orthorhombic Y3ScS4 (Cmmm) / r2SCAN meta-GGA / average Bader volume of Y: 15.1 Å^3 / average Bader volume of Sc: 11.5 Å^3 / average Bader volume of S: 26.4 Å^3
tetragonal HfZrGe2O8 (I-4m2), at T = 300 K / r2SCAN meta-GGA / 50% thermal conductivity accumulation frequency: 78 cm^-1 / 90% thermal conductivity accumulation frequency: 222 cm^-1
C2H6N10S2 (P-1) / HSE06+D3 / computed energy gap: 3.43 eV
DyRh2Si2 (I4/mmm) / r2SCAN meta-GGA / energy below which phonons contribute half of the electrical resistivity at 77 K: 13 meV
CrRh3 (Pm-3m) / r2SCAN meta-GGA / rms vibrational amplitude of chromium along a single axis at T = 298 K: 0.064 Å / rms vibrational amplitude of rhodium along a single axis at T = 298 K: 0.057 Å
trigonal Bi2Sn2Te5 (P-3m1), negative charge carriers (e⁻) / HSE06 with spin–orbit coupling / maximum PF/τ at 300 K: 2.6 ×10¹⁰ W/(m K² s) / maximum PF/τ at 600 K: 11 ×10¹⁰ W/(m K² s) / maximum PF/τ at 900 K: 28 ×10¹⁰ W/(m K² s)
V2O(BO3) (P21/c) / r2SCAN+U / average Bader volume of V: 8.8 Å^3 / average Bader volume of B: 1.5 Å^3 / average Bader volume of O: 12.3 Å^3
triclinic Ge8Se7S (P-1) / r2SCAN with spin–orbit coupling (remark: The undoped crystal's own electrons and holes change the coefficient by 10 μV/K or more up to 10¹⁸ per cm³ at 900 K, and the second set's often at heavier doping and lower temperature too. Those values hang on the gap, and on giving electrons and holes the same relaxation time. r2SCAN usually makes a gap too narrow. HSE06 gives these bands a gap of 1.39 eV) / 600 K thermoelectric power (TEP) without doping: -558 μV K⁻¹ / 900 K thermoelectric power (TEP) without doping: -363 μV K⁻¹
Hf3CoGe3 (C2/m), (10-1) surface, no spin / r2SCAN meta-GGA / surface energy γ: 1.82 J m⁻²
amorphous Zr31.4Lu2.4O66.3 / r2SCAN meta-GGA (remark: a learned potential made the glass) / dielectric constant κ (static): 25.600
TcOF4 (P63/m) / r2SCAN+rVV10 / average Bader volume of Tc: 9.3 Å^3 / average Bader volume of O: 15.4 Å^3 / average Bader volume of F: 15.1 Å^3
monoclinic KScNpCl6 (C2/c) / r2SCAN+U / net magnetization: 0.21 T
CaAtCl (C2/m) / r2SCAN shifted to the HSE06 gap with spin–orbit coupling / long-wavelength limit of the optical refractive index n_∞: 1.93 / electronic dielectric constant: 3.73 / index of refraction at 589 nm: 2.00 / double refraction at long wavelengths: 0.029 / Δn(589 nm): 0.038 / constringence: 19
tetragonal YCu4P3 (P4/mmm) / r2SCAN meta-GGA / average Bader charge of Y: 1.75 e / average Bader charge of Cu: 0.23 e / average Bader charge of P: -0.89 e
monoclinic ZnBeSi2N4 (P2_1) / MPB, on r2SCAN with the gap of HSE06 / shortest wavelength with anomalous dispersion in a waveguide: 500 nm
monoclinic Cs2Tb6N2Te7 (C2/m) / r2SCAN+rVV10 / bulk-to-shear modulus ratio: 2.07 / longitudinal wave speed c_L: 3.06 km s⁻¹ / shear wave velocity: 1.66 km s⁻¹ / mean acoustic wave velocity: 1.85 km s⁻¹ / θ_Debye: 173 K / minimum lattice thermal conductivity: 0.35 W/m·K